DFT results

| Compound | Symmetry | Functional | Result |
|---|---|---|---|
| CrO(OH) | #160 | r2SCAN+U | maximum local moment m_max 2.42 μ_B; saturation magnetization 0.00 T; ferromagnetic stabilization energy relative to the lowest competing magnetic order -1 meV per magnetic atom |
| Mg3ZrHg5 | #107 | PBEsol, Reuss's bound at 300 K | Reuss-averaged bulk modulus at 300 K (PBEsol) 61.2 GPa |